DFT results

Compound; Symmetry; Theory; Result
hexagonal trimanganese carbide (Mn3C); #182; DFT (r2SCAN); "largest spin moment within a sphere 2.91 μB; best other order less best altermagnet -21 meV per magnetic atom"
monoclinic Rh4NiCo; #12; DFT (r2SCAN); largest spin moment within a sphere 2.17 μB
triclinic Mn2O5P; #2; r²SCAN+U; largest spin moment within a sphere 4.19 μB
Sc4MnAl3; Pmmm; DFT (r2SCAN); largest spin moment within a sphere 3.90 μB
orthorhombic CrCa3N3; #63; DFT (r2SCAN); largest spin moment within a sphere 0.71 μB
tetragonal Pd9MnY2; #123; DFT (r2SCAN); largest spin moment within a sphere 4.22 μB
monoclinic Np2PaCs3S6; #12; r²SCAN+rVV10; largest spin moment within a sphere 3.72 μB
tetragonal PdZrSc4; #123; DFT (r2SCAN); largest spin moment within a sphere 0.33 μB
ScTiAs; P4/nmm; DFT (r2SCAN); largest spin moment within a sphere 0.38 μB
trigonal CrSrTeO6; #163; DFT (r2SCAN); largest spin moment within a sphere 1.64 μB
C2H7CuNO6P2; P21/c; r²SCAN+rVV10; "largest spin moment within a sphere 0.69 μB; best other order less best altermagnet -0.2 meV per magnetic atom"
orthorhombic NpSc2FeO8; #65; r²SCAN+U; largest spin moment within a sphere 3.95 μB